At the DFT (r2SCAN) level, tetragonal Li2MgF4 (space group I4/mmm, no. 139) shows a shear elastic modulus of 44 GPa and an elastic modulus (E) of 110 GPa.

At the DFT (r2SCAN) level, monoclinic BeB2O4 (space group Cc, no. 9) shows a ρ of 3.17 g cm⁻³ and an E_coh per atom of 6.61 eV/atom.

According to TPSS, cubic HfNi2 (space group Fd-3m, no. 227) (at the lattice parameters of HfW2) has a total magnetic moment per atom of 0.00 Bohr magnetons per atom.

At the hybrid DFT (HSE06) level, rhombohedral ZnAlSbS (space group R3m, no. 160) shows a calculated smallest direct gap of 0.66 eV.

According to DFT (r2SCAN), orthorhombic Hf2NbTa2C5 (space group Imm2, no. 44) has an E_form of -0.92 eV/atom.

According to DFT (PBEsol), trigonal TiMoSi (space group P3m1, no. 156) has a lowest ω_opt(Γ) (< 0 if imaginary) of 146.6 cm^-1.

At the DFT (PBEsol) level, tetragonal YIr2Si2 (space group I4/mmm, no. 139) shows a total magnetic moment per atom of 0.00 Bohr magnetons per atom.

According to VASP (PBEsol), SiGe:B (5% Ge, N_B = 10^18.5 cm⁻³, T_growth = 900 °C) (remark: an upper limit) has a log10(compensating charge concentration [cm^-3]) of 12.

According to hybrid DFT (HSE06), CsNpO4 (space group P4/mmm) has a calculated smallest direct gap of 2.57 eV.

According to DFT (r2SCAN), tetragonal MgTi2Rh2Sn2 (space group I-42d, no. 122) has a total magnetic moment per atom of 0.00 Bohr magnetons per atom.

At the PBE+D3 level, rhombohedral B2AsSb (space group R3m, no. 160) (uniaxial strain ∥ [0001]: -3%) shows a conduction-band effective mass of 0.32 m_0.

According to PBEsol with the coupling to phonons, BaPdH2 (space group P4/mmm) has a linear specific heat coefficient of 2.72 mJ/(mol K²).